Within DFT (r2SCAN), Zn4In2Ga5 (P-1) is found to have a nearest neighbours (Zn–Zn) of 2.50 Å, a nearest neighbours (Ga–Ga) of 2.54 Å, a nearest neighbours (Zn–Ga) of 2.56 Å and a nearest neighbours (In–Ga) of 2.85 Å.
Within r²SCAN+U, Mn2CrF6 (P42/mnm) is found to have a nearest neighbours (Cr–F) of 2.00 Å and a nearest neighbours (Mn–F) of 2.07 Å.
Within DFT (r2SCAN), Al2BaGe2O8 feldspar is found to have a nearest neighbours (Ge–O) of 1.73 Å, a nearest neighbours (Al–O) of 1.74 Å and a nearest neighbours (Ba–O) of 2.63 Å.
C15H15FN2O2 (P-1) was studied in r²SCAN+rVV10, where its nearest neighbours (H–N) equals 1.01 Å, its nearest neighbours (C–H) equals 1.08 Å, its nearest neighbours (C–N) equals 1.15 Å, its nearest neighbours (C–O) equals 1.23 Å, its nearest neighbours (C–F) equals 1.35 Å and its nearest neighbours (C–C) equals 1.37 Å.
Sc5Sn6Y5 (#38) was studied in DFT (r2SCAN), where its nearest neighbours (Sc–Sn) equals 2.97 Å and its nearest neighbours (Y–Sn) equals 3.03 Å.
Al20CaTi2 (#227) was studied in DFT (r2SCAN), where its nearest neighbours (Ti–Al) equals 2.59 Å, its nearest neighbours (Al–Al) equals 2.71 Å and its nearest neighbours (Ca–Al) equals 3.16 Å.
La2NiAl7 (I41md) was studied in DFT (r2SCAN), where its nearest neighbours (Ni–Al) equals 2.36 Å, its nearest neighbours (Al–Al) equals 2.57 Å and its nearest neighbours (La–Al) equals 3.19 Å.
Within r²SCAN+U+rVV10, Br8CeFe2 (#12) is found to have a nearest neighbours (Fe–Br) of 2.32 Å and a nearest neighbours (Ce–Br) of 2.81 Å.
Within DFT (r2SCAN), AlIrNiZr (#216) is found to have a nearest neighbours (Ni–Al) of 2.70 Å, a nearest neighbours (Zr–Ir) of 2.70 Å and a nearest neighbours (Zr–Ni) of 2.70 Å.
Ca3LaSn12 (#123) was studied in DFT (r2SCAN), where its nearest neighbours (Ca–Sn) equals 3.32 Å, its nearest neighbours (Sn–Sn) equals 3.34 Å and its nearest neighbours (La–Sn) equals 3.37 Å.
Within DFT (r2SCAN), monazite-type calcium sulfate is found to have a nearest neighbours (S–O) of 1.47 Å and a nearest neighbours (Ca–O) of 2.42 Å.
Within DFT (r2SCAN), Ag2BaSr6 (#12) is found to have a nearest neighbours (Sr–Ag) of 3.16 Å and a nearest neighbours (Ba–Sr) of 4.42 Å.